{"formula": "BaCa2S3", "sg": "Immm", "xc": "r2SCAN+SOC", "unit cell volume (12 atoms) [Å³]": 318.8}
{"formula": "TiNb4C2N3", "sg": "No. 160", "xc": "DFT-PBEsol", "volume of the unit cell (hexagonal axes) [Å³]": 315.0, "number of atoms in the cell": 30}
{"formula": "pilsenite (Bi4Te3)", "sg": "No. 166", "xc": "DFT-PBEsol", "unit cell volume (hexagonal axes, Z = 3) [Å³]": 708.3}
{"formula": "Sn3Ge5", "sg": "No. 6", "xc": "DFT-r2SCAN", "unit cell volume [Å³]": 437.1, "number of formula units Z": 2}
{"formula": "Ti2ZnSi", "sg": "Pmmm", "xc": "PET-MAD-S 1.6 (machine-learned potential)", "conventional cell volume [Å³]": 59.11, "number of atoms in the cell": 4, "volume per atom [Å³]": 14.78}
{"formula": "Hf4WC5", "sg": "R-3m", "xc": "MACE-MPA-0 (machine-learned potential)", "conventional cell volume (hexagonal axes) [Å³]": 361.6, "number of atoms in the cell": 30}
{"formula": "zincblende BeSe", "sg": "No. 216", "xc": "HSEsol", "conventional cell volume (8 atoms) [Å³]": 134.2}
{"formula": "Mg3BN3", "sg": "No. 123", "xc": "DFT-PBEsol", "cell volume (Z = 1) [Å³]": 74.72, "volume per atom [Å³]": 10.67}
{"formula": "Hg5ZnSe2Te4", "sg": "No. 156", "xc": "SevenNet-0 (machine-learned potential)", "unit cell volume [Å³]": 403.5, "number of formula units Z": 1}
{"formula": "NaGa3N3H", "sg": "P3m1", "xc": "DFT-HSE06", "unit cell volume (Z = 3) [Å³]": 280.8, "volume per atom [Å³]": 11.70}
{"formula": "MnCoSb", "sg": "P4/nmm", "xc": "DFT-r2SCAN", "cell volume V (Z = 2) [Å³]": 100.5}
{"formula": "ordered Mg0.25Cd0.5Zn0.25O", "sg": "No. 160", "xc": "DFT (LDA)", "conventional cell volume (hexagonal axes, 24 atoms) [Å³]": 326.4}
{"formula": "ordered NbAs0.5P0.5", "sg": "No. 8", "xc": "r2SCANh", "volume of the unit cell [Å³]": 265.8, "number of atoms in the cell": 16, "volume per atom [Å³]": 16.62}
{"formula": "SnGe2SiS8", "sg": "No. 3", "xc": "revPBE0", "volume of the conventional unit cell [Å³]": 315.8, "number of formula units Z": 1, "volume per atom [Å³]": 26.32}
{"formula": "ZrMoSiGe", "sg": "No. 47", "xc": "DFT-PBEsol", "remark": "doubtful: it relaxed to a cell whose proportions differ from the given one's by over 8%", "unit cell volume [Å³]": 64.75, "number of formula units Z": 1}
{"formula": "NaSCN·2H2O", "sg": "No. 15", "xc": "r2SCAN+rVV10", "cell volume [Å³]": 952.0, "number of formula units Z": 8}
{"formula": "Pt7In", "sg": "No. 225", "xc": "mBEEF", "cell volume V [Å³]": 483.3, "number of atoms in the cell": 32, "volume per atom [Å³]": 15.10}
{"formula": "ordered W0.5Mo0.5", "sg": "No. 131", "xc": "DFT-r2SCAN", "volume of the conventional unit cell (8 atoms) [Å³]": 128.2}
{"formula": "SrCaSn2Te3S", "sg": "Pm", "xc": "vdW-DF2", "unit-cell volume [Å³]": 288.0, "number of formula units Z": 1}
{"formula": "YScO2(O2)", "sg": "No. 10", "xc": "DFT-r2SCAN", "unit-cell volume (12 atoms) [Å³]": 140.6}
{"formula": "Ti2CN", "sg": "P-3m1", "xc": "DFT-PBE", "cell volume V [Å³]": 39.80, "number of formula units Z": 1, "volume per atom [Å³]": 9.949}
{"formula": "Cd2ZnTe3", "sg": "No. 9", "xc": "PET-MAD-S 1.6 (machine-learned potential)", "unit cell volume (Z = 4) [Å³]": 786.9}
{"formula": "C5H6O2", "sg": "No. 14", "xc": "BEEF-vdW", "volume of the conventional unit cell (Z = 8) [Å³]": 1015}
{"formula": "Na3BaNiGe", "sg": "No. 129", "xc": "DFT-r2SCAN", "unit cell volume (Z = 2) [Å³]": 386.8}
{"formula": "CsRbFe4As4", "sg": "No. 65", "xc": "SevenNet-l3i5 (machine-learned potential)", "cell volume V [Å³]": 427.5, "number of formula units Z": 2, "volume per atom [Å³]": 21.37}
{"formula": "SnSi7", "sg": "No. 160", "xc": "DFT-PBEsol", "conventional cell volume (hexagonal axes) [Å³]": 518.5, "number of formula units Z": 3}
{"formula": "BeZnS2", "sg": "No. 8", "xc": "DFT-HSE06", "cell volume [Å³]": 270.9, "number of atoms in the cell": 16}
{"formula": "Sn2GeTe3", "sg": "No. 62", "xc": "DFT-r2SCAN", "volume of the conventional unit cell (Z = 4) [Å³]": 778.3}
{"formula": "Cd3Hg3S3TeSe2", "sg": "No. 157", "xc": "Stillinger-Weber (force field)", "volume of the unit cell (Z = 1) [Å³]": 327.3, "volume per atom [Å³]": 27.27}
{"formula": "SrAlPdGe2", "sg": "No. 119", "xc": "DFT-PBEsol", "unit cell volume (Z = 2) [Å³]": 194.2}
{"formula": "GeHgSTe", "sg": "No. 123", "xc": "PET-MAD-S 1.6 (machine-learned potential)", "volume of the unit cell [Å³]": 98.67, "number of formula units Z": 1, "volume per atom [Å³]": 24.67}
{"formula": "ordered CaSe0.125S0.125Te0.75", "sg": "No. 25", "xc": "DFT-PBEsol", "cell volume V [Å³]": 576.3, "number of atoms in the cell": 16, "volume per atom [Å³]": 36.02}